hexagonal WC in P-6m2 by r²SCAN → thermal pressure at 300 K (a) 4.1 MPa/K, thermal pressure at 300 K (b) 4.1 MPa/K, thermal pressure at 300 K (c) 4.5 MPa/K